First-principles data

triclinic AsIn3Se6 [P-1] by r2SCAN+rVV10 and r2SCAN => frequency ω of the strongest infrared-active mode 191 cm^-1, integrated intensity of the strongest infrared absorption band 294 km/mol, total IR intensity 2542 km/mol, highest polar LO phonon frequency 256 cm^-1
cubic AlOSc3 [Pm-3m] by r²SCAN => optical reflectivity R at 450 nm 55 %, optical reflectivity R at 550 nm 60 %, optical reflectivity R at 633 nm 57 %, optical reflectivity R at 650 nm 59 %
PbS(110) (Fm-3m)/ScTaO4(110) (P2/c) interface by r2SCAN+rVV10 => work of separation per unit area 0.55 J/m^2, shortest nearest-neighbor distance across the interface 2.38 Å, interface dipole -0.11 eV
monoclinic Ba6InPt2 [C2/m] by r²SCAN => net spin magnetisation including spin-orbit coupling 0.64 μB per formula unit
orthorhombic calcium magnesium silicide (CaMgSi) [Pnma], electrons by HSE06 with spin–orbit coupling => thermopower S with 1e+18 carriers/cm³ at 900 K -40 μV K⁻¹, thermopower S with 1e+19 carriers/cm³ at 900 K -129 μV K⁻¹, thermopower S with 1e+20 carriers/cm³ at 900 K -269 μV K⁻¹, thermopower S with 1e+21 carriers/cm³ at 900 K -121 μV K⁻¹
tetragonal As2La4Si [I-42d] by r2SCAN+rVV10 => occupied As 4s band center relative to the Fermi level -10.58 eV, occupation n_4p per As atom 3.7, occupied As 4p band center relative to the Fermi level -2.72 eV
hexagonal AsBCa3O3 [P6_3/mmc], electrons by r2SCAN with spin–orbit coupling => thermopower S with 1e+18 carriers/cm³ at 600 K -672 μV K⁻¹, thermopower S with 1e+19 carriers/cm³ at 600 K -475 μV K⁻¹, thermopower S with 1e+20 carriers/cm³ at 600 K -290 μV K⁻¹, thermopower S with 1e+21 carriers/cm³ at 600 K -135 μV K⁻¹
tetragonal B4CrNb5Ru10 [P4/m] by r²SCAN => DOS at the Fermi level 0.30 per eV per atom
rhombohedral Ni2PtSi4 [R-3m] by r²SCAN => bare intraband plasma frequency ħω_p 6.41 eV, minimum Drude plasma frequency over polarization directions 4.22 eV, lowest plasmon frequency 19.67 eV, negative of the ratio of the real to the imaginary part of the permittivity at 633 nm 0.08, solar absorptance of an opaque sample 42 %, light transmittance τv of a 10 nm layer 35 %
rhombohedral Al3Dy [R-3m] by r²SCAN => theoretical density 5.27 g/cm^3, formation energy with respect to competing phases -21 meV per atom, Fermi-level density of states 0.29 per eV per atom [measured: Al3Dy (phase not stated): density 5.267 g/cm³ (X-ray density)]
Ca2Ni3P4 [P-4m2] by r²SCAN => formation energy from the elements -0.91 eV/atom
triclinic C22H28N2NiO10 [P-1] by r2SCAN+rVV10 => average net Bader charge per N atom -1.29 e, average net Bader charge per H atom 0.27 e, average net Bader charge per Ni atom 1.32 e, average net Bader charge per C atom 0.28 e, average net Bader charge per O atom -1.25 e
InAlP2(001)/Sc interface by r2SCAN with HSE06 band edges (remark: this method failed a lab check: a barrier's change between two contacts on one III–V crystal; this method failed a lab check: a barrier's change between two nitrides or other such compounds on Si or Ge) => Schottky barrier Φn 0.63 eV, Schottky barrier Φp 1.60 eV
triclinic Gd3O12Y5 [P1] by r²SCAN => bulk modulus 146 GPa
triclinic C28H28CuN14 [P-1] by r2SCAN+rVV10 => average net Bader charge per Cu atom 1.20 e, average net Bader charge per C atom 0.29 e, average net Bader charge per N atom -0.87 e, average net Bader charge per H atom 0.10 e
monoclinic Bi5LaO9 [Cm] by r2SCAN with spin–orbit coupling (remark: The undoped crystal's own electrons and holes change the coefficient by 10 μV/K or more up to 10¹⁸ per cm³ at 900 K, and the second set's often at heavier doping and lower temperature too. Those values hang on the gap, and on giving electrons and holes the same relaxation time. r2SCAN usually makes a gap too narrow. HSE06 gives these bands a gap of 2.06 eV) => intrinsic carrier conc. (T = 900 K) 4.3e+16 per cm³